Computed values

When Zr2GaGe3 (Amm2) is calculated with r²SCAN, the formation energy is -0.6 eV/atom.